crystal; functional; interface energy per unit area [J/m²]
Mo3Si in contact with O-terminated diamond (001); r2SCAN meta-GGA; -1.13
PdSi on Si(001), with segregated Ba; r2SCAN meta-GGA; 0.81
Ti in contact with AlP (110); r2SCAN meta-GGA; -1.05
Pt3Zn in contact with 4H-SiC (0001); r2SCAN meta-GGA; 0.01
Ta3Sb in contact with AlGaN2 (0001); r2SCAN meta-GGA; 0.44
V5Si3 in contact with AlGaAs2 (110); r2SCAN meta-GGA; 1.54
TiPdGe in contact with H-terminated diamond (111); r2SCAN meta-GGA; 0.63
PdCu in contact with SiGe (001); r2SCAN meta-GGA; -0.98